First-principles data

Mg-Hg compound MgHg12 in #204, gap: HSE06, wavelength: 248, period: 100, width: 30, height: 150 by PBEsol, with independent particles -> optical constant n of the film at a wavelength of 248 nm 0.38, imaginary refractive index k of the film at 248 nm 1.81